DFT results

1. Sc₃GaN (Pm3̄m), dilute C_N: r2SCAN (remark: with a chemical potential of -4.81 eV for the replaced atom) heat of solution with respect to the pure elemental solute -2.38 eV
2. β1-Cu₃Al, silver dissolved at low concentration: r2SCAN (remark: it replaces Cu; with a chemical potential of -0.06 eV for the replaced atom) heat of solution with respect to the pure elemental solute 0.56 eV
3. Ti3NbN4 (Pm-3m), dilute In solute: r2SCAN (remark: it replaces Nb; with a chemical potential of -1.65 eV for the replaced atom) heat of solution with respect to the pure elemental solute 2.49 eV
4. LiTbGe (P-62m), dilute As solute: r2SCAN (remark: it replaces Ge; with a chemical potential of -2.46 eV for the replaced atom) heat of solution with respect to the pure elemental solute -3.74 eV
5. B20 cobalt monosilicide (P2₁3), palladium dissolved at low concentration: r2SCAN (remark: it replaces Co; with a chemical potential of -0.71 eV for the replaced atom) heat of solution with respect to the pure elemental solute -0.01 eV
6. HfMoN₂ (Pnma), copper dissolved at low concentration: r2SCAN (remark: it replaces Hf; with a chemical potential of -2.92 eV for the replaced atom) heat of solution with respect to the pure elemental solute 1.17 eV
7. tetragonal perovskite monostrontium ruthenate (I4/mcm), hafnium dissolved at low concentration: r2SCAN (remark: it replaces Ru; with a chemical potential of -1.12 eV for the replaced atom) heat of solution with respect to the pure elemental solute -9.12 eV
8. rock-salt vanadium mononitride (Fm3̄m), tungsten dissolved at low concentration: r2SCAN (remark: it replaces V; with a chemical potential of -1.42 eV for the replaced atom) heat of solution with respect to the pure elemental solute 0.81 eV
9. Hf₃Te₂ (I4/mmm), aluminum dissolved at low concentration: r2SCAN+rVV10 (remark: it replaces Hf; with a chemical potential of -0.29 eV for the replaced atom) heat of solution with respect to the pure elemental solute 0.69 eV
10. fcc elemental silver, phosphorus dissolved at low concentration: r2SCAN (remark: it replaces Ag) heat of solution with respect to the pure elemental solute 0.75 eV, ΔH_sol at saturation 0.82 eV, volume difference relative to the pure host -1.2 Å³ per solute atom, maximum binding energy between the solute and a neighbouring vacancy 0.16 eV
11. hexagonal Sb₂Te, ruthenium dissolved at low concentration: r2SCAN+rVV10 (remark: it replaces Sb; with a chemical potential of 0.0 eV for the replaced atom) heat of solution with respect to the pure elemental solute 0.14 eV
12. MnP-type nickel monosilicide (Pnma), calcium dissolved at low concentration: r2SCAN (remark: it replaces Si; with a chemical potential of -0.31 eV for the replaced atom) heat of solution with respect to the pure elemental solute 1.30 eV
13. TaAs (I41md), dilute Y solute: r2SCAN (remark: it replaces Ta; with a chemical potential of -0.93 eV for the replaced atom) heat of solution with respect to the pure elemental solute -1.04 eV
14. NbNiP (Pnma), gallium dissolved at low concentration: r2SCAN (remark: it replaces P; with a chemical potential of -1.51 eV for the replaced atom) heat of solution with respect to the pure elemental solute -0.30 eV
15. Mo2C (Pbcn), dilute Si solute: r2SCAN (remark: it replaces Mo; with a chemical potential of -0.08 eV for the replaced atom) heat of solution with respect to the pure elemental solute 1.88 eV
16. rock-salt titanium mononitride, arsenic dissolved at low concentration: r2SCAN (remark: it replaces N; with a chemical potential of -2.92 eV for the replaced atom) heat of solution with respect to the pure elemental solute 3.16 eV